Computed values

r2SCAN meta-GGA gives hexagonal LaCuGe (lanthanum copper germanide) (space group P-6m2) a volume of the unit cell of 66.12 Å³ and a number of formula units Z of 1.

DFT (PBEsol) gives monoclinic InTl2GaSe4 (indium thallium gallium selenide) (space group P2/m) a volume of the unit cell of 199.5 Å³, a number of formula units Z of 1 and a volume per atom of 24.94 Å³.

r2SCAN meta-GGA predicts that orthorhombic Lu-Hf-In compound LuHf2In5 (space group Cmmm) has a volume of the unit cell (Z = 2) of 359.4 Å³.

DFT (PBEsol) predicts that orthorhombic GaAlSb2 (gallium aluminum antimonide) (space group Pmm2) has a volume of the unit cell of 347.4 Å³, a number of formula units Z of 3 and a volume per atom of 28.95 Å³.